First-principles data

crystal  space group  functional  net moment [μB/atom]
CoRh4Ir5  P4/mmm  r2SCAN meta-GGA  0.00
Ra2GdNpO6  Fm-3m  r²SCAN+U  0.90
spinel CdGa2O4  Fd-3m  HSE06 hybrid DFT  0.00
BaPdS  P213  DFT (PBEsol)  0.00